Compound & Space group & Case & Functional & Remark & Result \\
\hline
interface between a-SiO0.44N1.04 and InAlAs2 & - & - & r2SCAN & a learned potential made the glass; this method failed its lab check & insulator density 2.609 g/cm³; insulator's optical permittivity 3.225 \\
Au2F8Mg & C2/m, No. 12 & - & r2SCAN+rVV10 & - & electrons per atom (filled shells, Au 5d) 8.6; band centre from the valence band top (filled shells, Au 5d) -2.88 eV; electrons per atom (filled shells, F 2p) 5.6; band centre from the valence band top (filled shells, F 2p) -3.26 eV \\
GaInS3 & Cmc2_1, No. 36 & vacant In site (VIn) & r2SCAN+rVV10 with HSE06 band edges & further charges may be stable & zero phonon line (hole capture at charge 0) 1.56 eV; relaxation energy (hole capture at charge 0) 1.40 eV \\
AuGaHf4N2 & P-6m2, No. 187 & - & r2SCAN & - & interband ε2 (3 eV) 12; interband ε2 (5 eV) 5.4 \\
Fe3Ni3PdPt & P4mm, No. 99 & neutral antisite Ni on the Fe sublattice (NiFe) (next to 4 Fe, 4 Ni and 4 Pd), vs. pure elements, 32 atoms/cell & r2SCAN+rVV10 & - & formation energy 0.2 eV \\
Rh5Ta4Zn & P4/mmm, No. 123 & - & r2SCAN & - & reflectance (450 nm) 55 %; reflectance (550 nm) 58 %; reflectance (633 nm) 57 %; reflectance (650 nm) 56 % \\
FeSb3Ti5 & P6_3/mcm, No. 193 & double counting: fixed, kelvin: 600 & r2SCAN+DMFT at 600 K with a fixed double counting, paramagnetic & - & paramagnet's gap by DMFT 0.0 eV; paramagnet's largest lasting local moment along one axis by DMFT 1.75 μB; largest instantaneous local moment along one axis by DMFT 2.26 μB \\
ZnC2O4N4H6 & Pc & - & r2SCAN+rVV10 & - & calculated least direct gap 5.62 eV \\
CsGa3 & I-4m2, No. 119 & - & r2SCAN & - & largest shear thickness coupling k2 0.4 %; largest clamped film e31f 0.21 C/m²; largest harvesting figure 0.15 GPa \\
N5Zr6 & C2/m, No. 12 & - & r2SCAN & - & resistivity rise at 300 K 0.44 % per K; resistivity at 77 K 3.6 μΩ cm; resistivity of 8nm wire along best of three axes at 300 K 54 μΩ cm; current weighted mean free path at 300 K 4.2 nm; Drude lifetime at 300 K 7.9 fs; electronic thermal conductivity by Wiedemann Franz at 300 K 17 W/(m K) \\
(01-12)-oriented LaMg2Ni9 surface & R-3m, No. 166 & terminated by 3 Ni over Mg & r2SCAN & - & outer atoms move out from slab middle (Ni) -0.12 Å \\
ZrGeTe & P4/nmm & - & PBEsol & - & lowest optical phonon at the zone centre (negative if imaginary) 94.55 cm⁻¹ \\